Simulation summary

| Crystal | Theory | Remark | Result | experiment |
|---|---|---|---|---|
| Ag2SO4(001)/Ba3Nb2O8(0001) junction | r²SCAN+rVV10 with HSE06 band edges | - | valence-band edge of Ag2SO4 above that of Ba3Nb2O8 1.43 eV; conduction-band edge of Ag2SO4 above that of Ba3Nb2O8 -1.59 eV | - |
| ZnGeAs2(110)/BeTe(110) junction | r²SCAN+rVV10 with HSE06 band edges | not checked against measurements | valence-band edge of ZnGeAs2 above that of BeTe 0.43 eV; conduction-band edge of ZnGeAs2 above that of BeTe -0.94 eV | - |
| PbI2(0001)/SnO2(100) junction | r²SCAN+rVV10 with HSE06 band edges | - | valence-band edge of PbI2 above that of SnO2 2.52 eV | - |
| Li3P(0001)/NiBr2(0001) junction | r²SCAN+rVV10 with HSE06 band edges | - | valence-band edge of Li3P above that of NiBr2 2.02 eV; conduction-band edge of Li3P above that of NiBr2 0.02 eV | - |
| SrZn2P2(0001)/Li2O(111) junction | r²SCAN+rVV10 with HSE06 band edges | - | valence-band edge of SrZn2P2 above that of Li2O 2.55 eV; conduction-band edge of SrZn2P2 above that of Li2O -2.67 eV | - |
| NaMgF3(010)/Bi2TeO6(010) junction, coincidence cell 2 | r²SCAN+rVV10 with HSE06 band edges | - | valence-band edge of NaMgF3 above that of Bi2TeO6 -2.46 eV; conduction-band edge of NaMgF3 above that of Bi2TeO6 4.19 eV | - |
| CaIn2P2(0001)/ScVO4(100) junction | r²SCAN+rVV10 with HSE06 band edges | - | valence-band edge of CaIn2P2 above that of ScVO4 3.32 eV; conduction-band edge of CaIn2P2 above that of ScVO4 0.32 eV | - |
| Pn-3m Cu2O(110) on Fm-3m GeTe(110) | r²SCAN+rVV10 with HSE06 band edges | - | valence-band edge of Cu2O above that of GeTe -0.594 eV; conduction-band edge of Cu2O above that of GeTe 1.08 eV | - |
| BiOCl(001)/GaAs(100) junction, coincidence cell 2 | r²SCAN+rVV10 with HSE06 band edges | - | valence-band edge of BiOCl above that of GaAs -3.42 eV; conduction-band edge of BiOCl above that of GaAs -1.36 eV | - |
| AlP(111)A/GaP(111)B junction, coincidence cell 3 | r²SCAN+rVV10 with dielectric-dependent hybrid r²SCAN band edges | not checked against measurements | valence-band edge of AlP above that of GaP -0.69 eV; conduction-band edge of AlP above that of GaP -0.45 eV | the interface of AlP with GaP (zincblende): valence band offset = 0.55 eV (GaP's edge is the higher) |
| GaAs(110)/Bi4Si3O12(110) junction | r²SCAN+rVV10 with HSE06 band edges | - | valence-band edge of GaAs above that of Bi4Si3O12 2.45 eV; conduction-band edge of GaAs above that of Bi4Si3O12 -1.08 eV | - |
| trigonal SiO2(10-10)/LaGaO3(110) junction | r²SCAN+rVV10 with HSE06 band edges | - | valence-band edge of SiO2 above that of LaGaO3 -1.64 eV; conduction-band edge of SiO2 above that of LaGaO3 0.717 eV | - |